Calculated properties

Q: What does DFT-r2SCAN give for Ba2Fe4OS5 (space group #4)?
A: The energy advantage of parallel spin alignment over the best alternative arrangement is -157 meV per magnetic atom.

Q: What does r2SCAN+U give for CuO4Pd3 (space group #53)?
A: The energy advantage of parallel spin alignment over the best alternative arrangement is -32 meV per magnetic atom.